DFT results

compound  symmetry  theory  remark  result
tetragonal Au2TcBr6  #87  r²SCAN+rVV10  -  total spin moment 0.00 μB/formula unit
tetragonal LaInSe3  #99  r²SCAN+rVV10  -  net magnetic moment 0.00 μB/formula unit
orthorhombic Cu2ZnGeTe2S2  #42  r²SCAN+rVV10  -  magnetic moment 0.00 μB per formula unit
IrRhCo2  Cm  optB88-vdW  another spin order may be lower  total spin moment per formula unit 2.23 μB
monoclinic Mg11V10O21  #12  r2SCAN  -  total spin moment per formula unit 0.00 μB
Ti2Co  I4/mmm  r2SCAN  -  total spin moment 0.55 μB per formula unit
LuSBr  Pmmn  r²SCAN+D4  -  magnetic moment 0.00 μB/formula unit
monoclinic Bi8ScIn3Nb4O28  #10  HSE06  -  total spin moment 0.00 μB/formula unit
monoclinic BaSr3HfSnO7S  #12  r2SCAN  -  total magnetization 0.00 μB per formula unit
NiRhH2  C2/m  PBEsol  -  total spin moment per formula unit 0.00 μB
orthorhombic Cu4HgS3  #38  HSEsol  -  magnetic moment 0.00 μB/formula unit
GdFe6Sn6  Cmcm  r2SCAN  -  total spin moment per formula unit 7.58 μB
Gd2W3O12  Ia-3d  HSE06  the magnetic order is undecided  total magnetic moment per formula unit 0.00 μB
hexagonal SrCuSi  #187  PBEsol  -  magnetic moment 0.00 μB/formula unit
monoclinic HgCd2I6  #9  PBE  -  magnetic moment 0.00 μB per formula unit
monoclinic Co7Al22O40  #5  r2SCAN  the magnetic order is undecided  total magnetization 3.00 μB per formula unit
orthorhombic Ni5Zn  #59  r2SCAN  -  magnetic moment 2.59 μB per formula unit
monoclinic manganese(II) pyroarsenate  #5  r²SCAN+U  -  total magnetization 0.00 μB per formula unit
orthorhombic Ni5Be3  #65  r2SCAN  -  magnetic moment 0.00 μB per formula unit
tetragonal Cu2InAlSe4  #82  HSE06  -  magnetic moment 0.00 μB per formula unit
orthorhombic LiRuGe  #63  r2SCAN  -  magnetic moment 0.00 μB/formula unit
monoclinic sodium selenite  #14  r²SCAN+rVV10  -  total magnetization 0.00 μB per formula unit
triclinic Cs8Sb2O9  #2  PBE  -  total magnetic moment per formula unit 0.00 μB
tetragonal LaSc4  #87  r2SCAN  -  net moment per formula unit 0.00 μB